{"compound": "RhO(OH)", "space_group": "P2_12_12_1", "method": "r2SCAN+D4", "volume of the unit cell (Z = 4) [Å³]": 130.1}
{"compound": "Ba5In", "space_group": "P4/mmm", "method": "MACE-MPA-0 (machine-learned potential)", "volume of the unit cell [Å³]": 328.6, "number of atoms in the cell": 6}
{"compound": "PbSiAs2", "space_group": "R3m", "method": "PBE+D3(BJ)", "volume of the unit cell (hexagonal axes, Z = 3) [Å³]": 338.8}
{"compound": "ScCrIr6", "space_group": "P4/mmm", "method": "r2SCAN meta-GGA", "volume of the unit cell (8 atoms) [Å³]": 114.4}
{"compound": "BaScO3", "space_group": "Pm-3m", "method": "HSE03+SOC", "volume of the unit cell (5 atoms) [Å³]": 72.71}
{"compound": "TiWAlC", "space_group": "P6_3mc", "method": "r2SCAN meta-GGA", "volume of the unit cell (Z = 2) [Å³]": 106.6, "volume per atom [Å³]": 13.32}
{"compound": "Y2Mo4O15", "space_group": "P2_1/c", "method": "HSEsol", "volume of the unit cell [Å³]": 653.5, "number of formula units Z": 2, "volume per atom [Å³]": 15.56}
{"compound": "Cs5ZrTiF13", "space_group": "P3m1", "method": "r2SCAN meta-GGA", "volume of the unit cell (Z = 1) [Å³]": 463.4, "volume per atom [Å³]": 23.17}